Computed values

According to r²SCAN+rVV10, Rb3Y3ThTe8 (#166) has a hull distance of 8 meV/atom, a cohesive energy E_c of 4.40 eV/atom, a ρ of 5.01 g cm⁻³ and a SOC-corrected formation energy of -1.598 eV/atom.